Calculated properties

CrW (Pm-3m, cubic) by GGA-PBEsol -> unit cell volume (Z = 1) 26.88 Å³
Hg3Pb4 (Cm, monoclinic) by r²SCAN -> unit cell volume 395.1 Å³, number of formula units Z 2